DFT results

Formula & Symmetry & System & Theory & Remark & Result \\
\hline
CoIn & Pm-3m & - & MACE-MPA-0 (machine-learned potential) & without LO-TO splitting & maximum zone-center phonon frequency (no LO-TO splitting) 181 cm^-1 \\
CaSeO$_{4}$ & P2$_{1}$/c & - & r2SCAN & - & density-of-states mass of conduction electrons 0.62 m_e; N$_{c}$ at room temperature 1.2e+19 cm^-3; energy separation between the two lowest conduction bands 0.98 eV; hole effective mass m$_{h}$* 10 m_e; hole density-of-states effective mass 10 m_e; effective valence band density of states (300 K) 8.5e+20 cm^-3 \\
LaMgRu & P-62m & - & r2SCAN & - & N(E$_{F}$) 0.68 per eV per atom \\
Al$_{3}$O$_{3}$N & Pnma & conduction electrons & r2SCAN+SOC & - & Seebeck coefficient α for a doping density of 1e+18/cm³ at room temperature -369 uV/K; Seebeck coefficient α for a doping density of 1e+19/cm³ at room temperature -182 uV/K; Seebeck coefficient α for a doping density of 1e+20/cm³ at room temperature -53 uV/K \\
RhAuIn$_{2}$ & P4/mmm & - & r2SCAN & - & formation energy -0.29 eV/atom \\
C$_{14}$H$_{16}$N$_{6}$NiO$_{4}$S$_{2}$ & P-1 & - & r2SCAN+rVV10 & - & electron effective mass in a direction tilted 3 degrees from the a axis 1.6 m_e; electron effective mass m* along a direction tilted 13° from the reciprocal axis b* 13 m_e; electron m* at 3° relative to the a–b plane normal 45 m_e \\
Dy$_{7}$Ir$_{2}$Te$_{2}$ & Imm2 & - & r2SCAN & - & reflectance dip wavelength 480 nm; dip reflectance 35 % \\
CuIn$_{3}$Sn & C2/m & - & r2SCAN & - & electron occupation of the 3d subshell per copper atom 9.7; occupied Cu 3d band center relative to the Fermi level -3.48 eV; electron occupation of the 5s subshell per indium atom 1.3; occupied In 5s band center relative to the Fermi level -4.90 eV; electron occupation of the 5p subshell per indium atom 1.8; occupied In 5p band center relative to the Fermi level -3.48 eV \\